First-principles data

ZrSe3 [P21/m] was studied in revPBE+D3, where its unit cell volume equals 177.8 Å³ and its number of formula units Z equals 2. Within AM05, ordered Ga0.5Al0.5P [R3m] is found to have a volume of the conventional unit cell (hexagonal axes) of 244.1 Å³ and a number of atoms in the cell of 12. Within PBEsol, Ba2InO3F [P4/nmm] is found to have a unit cell volume of 238.6 Å³ and a number of atoms in the cell of 14. Zr2V3Ir [R-3m] was studied in MS-PBEl, where its volume of the conventional unit cell (hexagonal axes, Z = 3) equals 296.4 Å³. Within SevenNet-0 (machine-learned potential), LaScCo2Te2 [P-4m2] is found to have a conventional cell volume of 126.9 Å³ and a number of formula units Z of 1. Within HSE06+D3, CuBS2 [I-42d] is found to have a cell volume V (16 atoms) of 218.9 Å³. Within vdW-DF-cx, Al2SbAs [I-42d] is found to have a conventional cell volume of 414.9 Å³ and a number of formula units Z of 4. CSi3 [P-4m2] was studied in PBEsol, where its unit-cell volume equals 58.31 Å³, its number of formula units Z equals 1 and its volume per atom equals 14.58 Å³.